Compound, Space group, Method, Remark, Enthalpy of mixing ΔH_mix from the R3m end members TlIO₃ and TlNbO₃ [meV per atom]
rhombohedral NbTl₂IO₆, R3m, DFT (PBEsol), doubtful: the cell and its end members may not have kept one structure, 71.13